{"formula": "BaCdHf7O16", "sg": "R3", "xc": "r2SCAN0", "unit cell volume (hexagonal axes) [Å³]": 931.5, "number of formula units Z": 3, "volume per atom [Å³]": 12.42}
{"formula": "copper(I) perrhenate", "sg": "Pbcn", "xc": "r2SCAN+U+rVV10", "unit cell volume (24 atoms) [Å³]": 277.9}
{"formula": "GaGeSi₆", "sg": "R3", "xc": "GFN1-xTB (tight binding)", "unit cell volume (hexagonal axes, Z = 3) [Å³]": 512.6}
{"formula": "Al6N5Sb", "sg": "P3m1", "xc": "GGA-PBEsol", "cell volume [Å³]": 154.0, "number of formula units Z": 1}